Computed values

r²SCAN gives AgGeSiP₃ (Cm) (at 300 kelvin) a cubic anharmonic force as a percentage of the harmonic force at classical thermal displacements of 17, a percentage share of four-phonon interactions in the scattering of heat-conducting phonons of 11 and a coherences' conductivity κC as a percentage of total lattice thermal conductivity of 1.
r2SCAN+rVV10 gives Ba₆Sb₂Te₃ (R-3c) an E_form of -1.59 eV/atom.
r2SCAN+rVV10 predicts that scandium monogermanide (010) covered by Ir₃Si₄(100) has an ideal work of separation of 2.58 J m-2, a shortest nearest-neighbor distance across the interface of 2.42 Å and a Φ(film) − Φ(substrate) of 1.95 eV.
PBEsol gives SnInCu (F-43m) (under uniaxial strain of +1% in the [100] direction) a DOS within ~0.2 eV of EF of 0.363 states/eV per atom, a ⟨vF⟩ of 11.67 10⁵ m/s, an elastic strain energy of 0.294 meV per atom and a σ_uniaxial (tensile > 0) of 0.516 GPa.
r2SCAN shifted to the HSE06 gap gives NpLaLi₂O₂Te₂ (P4mm) a calculated absorption onset relative to the band gap of 0.05 eV, a direct absorption onset at α = 10 μm⁻¹ of 3.17 eV, a direct absorption coefficient at 589 nm of 0.00 per μm and an ideal solar conversion efficiency of a 0.5 micron thick PV cell without phonon-assisted absorption of 13.2 %.
r2SCAN shifted to the HSE06 gap gives PbFCl-type SrClF an ordinary refractive index at 589 nm of 1.69 and a refractive index at 589 nm for light polarized along c of 1.67. Experimentally, SrClF (P4/nmm) has a refractive index of 1.651 (tetragonal, at 589 nm, in the basal plane) and a refractive index of 1.627 (tetragonal, at 589 nm, along c).
r²SCAN gives CuIrHf (Cmcm) an electric field gradient Vzz at Cu of 4.87 ×10²¹ V/m² and an asymmetry parameter of the electric field gradient at Cu of 0.10.
r²SCAN gives Ga₂Zn₁₅Sc₂ (R-3m) a reflectivity at 450 nm of 67 %, a reflectivity at 550 nm of 61 %, a reflectivity at 633 nm of 60 % and a reflectivity at 650 nm of 59 %.
r²SCAN predicts that In₂Zr (Cmmm) has a shortest In–In bond length of 2.97 Å and a dNN(Zr–In) of 3.03 Å.
Boltzmann equation in PET-MAD, on a structure that the potential relaxed and DFT didn't gives Cs2MoO4 (Pnma) (temperature: 300) a phonon ⟨Γ/ω⟩ at 300 K (MLIP, BTE) of 66.30 %.
r2SCAN+rVV10 gives C16H17ClN2O3 (P-1) a mean C Bader volume of 9.4 Å^3, a mean H Bader volume of 5.6 Å^3, a mean O Bader volume of 16.2 Å^3, a mean N Bader volume of 13.3 Å^3 and a mean Cl Bader volume of 29.7 Å^3.
HSE06 predicts that Fe₃Sr₅F₁₉ (Cc) has a calculated minimum direct energy gap of 4.88 eV.
r²SCAN gives Sn₄AuK₃ (Pmmn) (under an applied pressure of 1 GPa) an average volume per atom of 34.5 Å³/atom.
r²SCAN predicts that Hf3NbC4 (R-3m) has a D(EF) with spin-orbit interaction of 0.23 per eV per atom and a SOC-corrected cohesive energy of 7.85 eV/atom.
r²SCAN gives the (110) face of BeTcTi₂ (P4/mmm) a γ_surf of 2.52 J m-2.
r²SCAN gives Ga₃IrMg (P2₁/m) a real relative permittivity (n² − k²) at 633 nm of -2.9 and an Im(ε) at 633 nm of 23.
r2SCAN+rVV10 predicts that the (001) face of HfTe (P4/nmm) (terminated by Te over Hf) has a work function Φ of 3.50 eV.
HSE06 gives ZrSnSe₃Te (Pm) a DOS within ~0.2 eV of EF of 0.128 states/eV per atom.
r²SCAN gives Al₂In₂AsP₃ (P3m1) a lowest Γ-point phonon frequency excluding acoustic modes (imaginary reported as negative) of 45.16 cm⁻¹.
r²SCAN predicts that CoNbTa (Fmmm) has a shortest Co–Co bond length of 2.49 Å, a dNN(Ta–Co) of 2.58 Å and a dNN(Nb–Co) of 2.62 Å.
r2SCAN+rVV10 gives 1L zirconium trisulfide in contact with niobium nitride (100) (remark: the sheet didn't stay whole) an unrelaxed work of adhesion of 2.478 J m-2, a height of the monolayer above the substrate surface of 2.613 Å, a contact work function of 3.208 eV and an E_vac(with sheet) − E_vac(without sheet) of 1.909 eV.
DD-r2SCANH with spin-orbit coupling predicts that SrO₂ (I4/mmm) has a DD-r²SCANH direct–fundamental gap difference Eg,dir − Eg of 0.00 eV.
r2SCAN+U predicts that Sc₂MnMgO₆ (R-3) has a K/G of 1.61, a longitudinal sound velocity vL of 7.95 km s⁻¹, a transverse wave speed cT of 4.64 km s⁻¹, an average elastic wave velocity vm of 5.14 km s⁻¹, a characteristic Debye temperature Θ of 698 K and a minimum lattice thermal conductivity of 2.0 W m-1 K-1.
r2SCAN+rVV10 predicts that Bi₄Rh₂Ba₃ (C2/m) has a Ba 5p PDOS per atom integrated over occupied states of 6.0, an occupied Ba 5p band center relative to the Fermi level of -14.00 eV, a Rh 4d PDOS per atom integrated over occupied states of 8.6, an occupied Rh 4d band center relative to the Fermi level of -2.17 eV, a Bi 6s PDOS per atom integrated over occupied states of 1.8 and an occupied Bi 6s band center relative to the Fermi level of -10.93 eV.